Computed values

Formula	Space group	Theory	Energy above the convex hull [meV atom⁻¹]	Cohesive energy per atom [eV atom⁻¹]	DOS(E$_{F}$) [per eV per atom]	Unrenormalized Sommerfeld coefficient γ$_{0}$ [mJ/(mol K²)]	ρ [g/cm^3]	SOC-corrected formation energy [eV atom⁻¹]
V-Ni-Au compound V$_{2}$NiAu	P4/mmm, no. 123	r2SCAN	75	4.46	0.95	8.96	10.88	-0.138